When KSnSb in P63mc is calculated with HSE06, the cell volume (Z = 2) is 221.2 Å³.
We ran HISS on Y2HfO3 in I4/mmm and found that its cell volume is 157.5 Å³ and its number of formula units Z is 2.
We ran r2SCAN on O3-NaRhO2 and found that its cell volume (hexagonal axes, 12 atoms) is 130.0 Å³.
We ran PBE on tetragonal perovskite PbTiO3 and found that its cell volume is 70.50 Å³ and its number of atoms in the cell is 5.
We ran r2SCAN on Ti4Ir4SiGe3 in Pm and found that its cell volume is 180.6 Å³ and its number of atoms in the cell is 12.
When Li3H3ICl2Br3 in Cm is calculated with PET-OMat-S (machine-learned potential), the cell volume is 607.1 Å³, the number of atoms in the cell is 24 and the volume per atom is 25.30 Å³.
When GaGeP in P3m1 is calculated with r2SCAN, the cell volume is 126.8 Å³, the number of atoms in the cell is 6 and the volume per atom is 21.14 Å³.
We ran PBEsol on Cs2Rb2TeHI in Imm2 and found that its cell volume is 595.2 Å³ and its number of atoms in the cell is 14.
We ran MACE-MPA-0 (machine-learned potential) on PbTi2SnS6 in P4/mmm and found that its cell volume is 212.4 Å³ and its number of atoms in the cell is 10.
When CuInSe2 in P-4m2 is calculated with optPBE-vdW, the cell volume is 103.6 Å³ and the number of formula units Z is 1.
We ran PBE+D3(BJ) on Sn2WMoS8 in Pmm2 and found that its cell volume is 234.5 Å³ and its number of formula units Z is 1.
When Ta2Nb3N5 in P-6m2 is calculated with PBE, the cell volume is 109.4 Å³ and the number of formula units Z is 1.
When MnGa(AsO4)2 in I-4 is calculated with HSE06, the cell volume is 784.8 Å³, the number of atoms in the cell is 48 and the volume per atom is 16.35 Å³.
We ran r2SCAN+rVV10 on Rb3HIBr in C2/m and found that its cell volume is 937.0 Å³ and its number of atoms in the cell is 24.
When Ni2AgAl3 in Cmmm is calculated with HSE06, the cell volume is 158.5 Å³, the number of atoms in the cell is 12 and the volume per atom is 13.21 Å³.
When CsInCdBr6 in P312 is calculated with HSE06, the cell volume (9 atoms) is 361.1 Å³.
We ran HSE06 on LaInAl in P63/mmc (remark: doubtful: it relaxed to a cell whose proportions differ from the given one's by over 8%) and found that its cell volume is 158.9 Å³ and its number of atoms in the cell is 6.
We ran PBEsol on ScTi2Ga4 in I4/mmm and found that its cell volume is 229.5 Å³, its number of formula units Z is 2 and its volume per atom is 16.39 Å³.
When Co(OH)3 in P21 is calculated with r2SCAN+U+rVV10, the cell volume is 95.34 Å³ and the number of atoms in the cell is 14.
We ran r2SCAN on Hf3ZrPt4Ga2Bi2 in C2 and found that its cell volume is 506.8 Å³ and its number of formula units Z is 2.
We ran r2SCAN+rVV10 on CaCd4Cl10 in R-3m and found that its cell volume (hexagonal axes) is 1133 Å³ and its number of formula units Z is 3.
We ran PBE on Au in Fm-3m and found that its cell volume is 71.47 Å³ and its number of atoms in the cell is 4.
We ran vdW-DF2 on Sc6NiRu2Ir3 in C2/m and found that its cell volume is 421.3 Å³, its number of formula units Z is 2 and its volume per atom is 17.55 Å³.
We ran SevenNet-l3i5 (machine-learned potential) on SrCaTeO5 in Cm and found that its cell volume (Z = 2) is 261.1 Å³.
When AsOCl in P4/nmm is calculated with r2SCAN+D4, the cell volume is 94.68 Å³, the number of atoms in the cell is 6 and the volume per atom is 15.78 Å³.
When cotunnite-type PbF2 is calculated with PET-OMat-S (machine-learned potential), the cell volume (12 atoms) is 202.3 Å³.
When Rb2PbSnSb2 in P3m1 is calculated with r2SCAN+rVV10, the cell volume is 233.5 Å³, the number of formula units Z is 1 and the volume per atom is 38.91 Å³.
We ran MACE-MPA-0 (machine-learned potential) on CuHfO3 in R-3 and found that its cell volume (hexagonal axes) is 352.6 Å³, its number of atoms in the cell is 30 and its volume per atom is 11.75 Å³.
We ran PBEsol on NbP2 in C2/m and found that its cell volume is 187.4 Å³, its number of formula units Z is 4 and its volume per atom is 15.62 Å³.
When MgCu3O4 in P3m1 is calculated with MACE-MPA-0 (machine-learned potential), the cell volume is 94.25 Å³, the number of formula units Z is 1 and the volume per atom is 11.78 Å³.
When ZnInGaSnN4 in Pm is calculated with MACE-MPA-0 (machine-learned potential), the cell volume is 111.1 Å³, the number of formula units Z is 1 and the volume per atom is 13.89 Å³.
When Cu3Al4 in R3m is calculated with r2SCAN, the cell volume (hexagonal axes, Z = 3) is 289.9 Å³ and the volume per atom is 13.81 Å³.